Computed values

Q: What does DFT (PBE) give for FeNiSn2 (P6/mmm)?
A: The unit cell volume is 215.6 Å³ and the number of formula units Z is 3.

Q: What does DFT (PBEsol) give for Al2Ga2PtZn (R3m)?
A: The unit cell volume (hexagonal axes) is 312.6 Å³ and the number of formula units Z is 3.

Task: estimate the DFT (PBEsol) result for Cd2S3Zn (Cmc2_1).
Answer: unit cell volume 545.7 Å³ and number of atoms in the cell 24

Q: What does MACE-MPA-0 (machine-learned potential) give for NaCl-type ClCu?
A: The unit cell volume is 136.3 Å³ and the number of formula units Z is 4.

Task: estimate the r²SCAN+D3(BJ) result for S8Sn2TiV (P2/m).
Answer: unit cell volume 249.7 Å³ and number of atoms in the cell 12

Task: estimate the PET-OMat-S (machine-learned potential) result for γ′-AlCo3.
Answer: unit cell volume 45.58 Å³, number of atoms in the cell 4 and volume per atom 11.39 Å³

Q: What does HSE06+D3 give for In2PSb (I-42d)?
A: The unit cell volume is 459.0 Å³, the number of formula units Z is 4 and the volume per atom is 28.69 Å³.

Task: estimate the PET-MAD-S 1.6 (machine-learned potential) result for LiMg3Pt4Sc4 (P-1).
Answer: unit cell volume (12 atoms) 217.8 Å³

Q: What does DFT (PBE) give for Ca3Fe3Sb4 (Fdd2)?
A: The unit cell volume (80 atoms) is 1912 Å³.

Task: estimate the DFT (PBE) result for InN4Sc3 (Cmmm).
Answer: unit cell volume 190.7 Å³ and number of formula units Z 2

Task: estimate the mBEEF result for NSc2YZn (P4/mmm).
Answer: unit cell volume 93.81 Å³, number of formula units Z 1 and volume per atom 18.76 Å³

Q: What does PET-OMAD-S (machine-learned potential) give for 21R-CSi?
A: The unit cell volume (hexagonal axes) is 434.7 Å³ and the number of formula units Z is 21.